Simulation summary

formula, space group, theory, enthalpy of formation [eV atom⁻¹]
Tc₂Mo, "P6₃/mmc, No. 194", DFT-r2SCAN, 0.16